{"compound": "CaLa2CrO6", "space_group": "R-3", "method": "EV93", "remark": "another spin order may be lower", "total spin moment [μB/formula unit]": 2.0}
{"compound": "Ca3Ni8Cd", "space_group": "R-3m", "method": "r2SCAN meta-GGA", "remark": "the magnetic order is undecided", "total spin moment [μB/formula unit]": 2.55}